compound & symmetry & theory & result \\
\hline
K2ScF5 & C2/m & r2SCAN & main component V$_{zz}$ of the EFG tensor at Sc -1.41 ×10²¹ V/m²; electric field gradient asymmetry η at the scandium nucleus 0.92; magnitude of C$_Q$(Sc) 7.52 MHz; highest ν$_{NQR}$(Sc) 1.46 MHz \\
monoclinic Mn$_2$SnF$_8$ & C2/m & r²SCAN+U & main component V$_{zz}$ of the EFG tensor at Mn -3.57 ×10²¹ V/m²; electric field gradient asymmetry η at the manganese nucleus 0.46; magnitude of C$_Q$(Mn) 28.5 MHz; highest ν$_{NQR}$(Mn) 8.23 MHz; main component V$_{zz}$ of the EFG tensor at Sn -4.43 ×10²¹ V/m²; electric field gradient asymmetry η at the tin nucleus 0.94 \\
monoclinic KPb$_2$PuBr$_8$ & P2/m & r²SCAN+U & main component V$_{zz}$ of the EFG tensor at K 0.53 ×10²¹ V/m²; electric field gradient asymmetry η at the potassium nucleus 0.75; magnitude of C$_Q$(K) 0.775 MHz; highest ν$_{NQR}$(K) 0.423 MHz; main component V$_{zz}$ of the EFG tensor at Pb -8.00 ×10²¹ V/m²; electric field gradient asymmetry η at the lead nucleus 0.41 \\
tetragonal CaRuSb & P4/nmm & r2SCAN & main component V$_{zz}$ of the EFG tensor at Ca -0.67 ×10²¹ V/m²; electric field gradient asymmetry η at the calcium nucleus 0.00; magnitude of C$_Q$(Ca) 0.663 MHz; highest ν$_{NQR}$(Ca) 0.142 MHz; main component V$_{zz}$ of the EFG tensor at Ru 0.75 ×10²¹ V/m²; electric field gradient asymmetry η at the ruthenium nucleus 0.00 \\
monoclinic Th$_6$Si$_2$PTe$_3$ & C2/m & r²SCAN+rVV10 & main component V$_{zz}$ of the EFG tensor at Si 0.85 ×10²¹ V/m²; electric field gradient asymmetry η at the silicon nucleus 0.04; main component V$_{zz}$ of the EFG tensor at P 0.92 ×10²¹ V/m²; electric field gradient asymmetry η at the phosphorus nucleus 0.44 \\
tetragonal BaPb$_2$AtF$_5$ & P4/nmm & r2SCAN & main component V$_{zz}$ of the EFG tensor at Ba 0.73 ×10²¹ V/m²; electric field gradient asymmetry η at the barium nucleus 0.00; magnitude of C$_Q$(Ba) 4.15 MHz; highest ν$_{NQR}$(Ba) 2.07 MHz; main component V$_{zz}$ of the EFG tensor at At 4.40 ×10²¹ V/m²; electric field gradient asymmetry η at the astatine nucleus 0.00 \\
K2NiF6 & Fm-3m & r²SCAN+U & main component V$_{zz}$ of the EFG tensor at K 0.00 ×10²¹ V/m²; main component V$_{zz}$ of the EFG tensor at Ni 0.00 ×10²¹ V/m²; main component V$_{zz}$ of the EFG tensor at F 21.2 ×10²¹ V/m²; electric field gradient asymmetry η at the fluorine nucleus 0.00 \\
Sr2Ni3IrSb4 & P-4m2 & r2SCAN & main component V$_{zz}$ of the EFG tensor at Sr -0.85 ×10²¹ V/m²; electric field gradient asymmetry η at the strontium nucleus 0.80; magnitude of C$_Q$(Sr) 6.30 MHz; highest ν$_{NQR}$(Sr) 0.993 MHz \\
monoclinic Sr$_2$CaAl$_2$Sb$_4$ & C2/m & r²SCAN+rVV10 & main component V$_{zz}$ of the EFG tensor at Sr 1.05 ×10²¹ V/m²; electric field gradient asymmetry η at the strontium nucleus 0.25; magnitude of C$_Q$(Sr) 7.73 MHz; highest ν$_{NQR}$(Sr) 1.28 MHz; main component V$_{zz}$ of the EFG tensor at Ca 2.59 ×10²¹ V/m²; electric field gradient asymmetry η at the calcium nucleus 0.11 \\
hexagonal Nb$_4$C$_2$SbAs & P$\bar{6}$m2 & r2SCAN & main component V$_{zz}$ of the EFG tensor at C 0.27 ×10²¹ V/m²; electric field gradient asymmetry η at the carbon nucleus 0.00; main component V$_{zz}$ of the EFG tensor at Sb -16.6 ×10²¹ V/m²; electric field gradient asymmetry η at the antimony nucleus 0.00; magnitude of C$_Q$(Sb) 218 MHz; highest ν$_{NQR}$(Sb) 65.4 MHz \\
hexagonal AcHSe & P6$_3$/mmc & r2SCAN & main component V$_{zz}$ of the EFG tensor at Ac 18.3 ×10²¹ V/m²; electric field gradient asymmetry η at the actinium nucleus 0.00; main component V$_{zz}$ of the EFG tensor at H -0.34 ×10²¹ V/m²; electric field gradient asymmetry η at the hydrogen nucleus 0.00; magnitude of C$_Q$(H) 0.024 MHz; highest ν$_{NQR}$(H) 0.018 MHz \\
orthorhombic neodymium copper oxide & Cmce & r²SCAN+U & main component V$_{zz}$ of the EFG tensor at Cu -13.1 ×10²¹ V/m²; electric field gradient asymmetry η at the copper nucleus 0.15; magnitude of C$_Q$(Cu) 69.6 MHz; highest ν$_{NQR}$(Cu) 34.9 MHz \\